Calculated properties

Ag1 B1 Ir1 [Fdd2, No. 43] / r2SCAN meta-GGA / absorption of a small sphere in water (400 to 700 nm): 13 μm²/μm³ / absorption of a small sphere in water (700 to 1350 nm): 5.5 μm²/μm³
Mg2Pd4AuTe [R-3m] / r2SCAN meta-GGA / absorption of a small sphere in water (400 to 700 nm): 20 μm²/μm³ / absorption of a small sphere in water (700 to 1350 nm): 7.1 μm²/μm³
In5 Mg8 Zn1 [I4̄, No. 82] / r2SCAN meta-GGA / absorption of a small sphere in water (400 to 700 nm): 6.5 μm²/μm³ / absorption of a small sphere in water (700 to 1350 nm): 1.6 μm²/μm³
Bi1 Sn1 Zr6 [Amm2, No. 38] / r2SCAN meta-GGA / absorption of a small sphere in water (400 to 700 nm): 14 μm²/μm³ / absorption of a small sphere in water (700 to 1350 nm): 4.8 μm²/μm³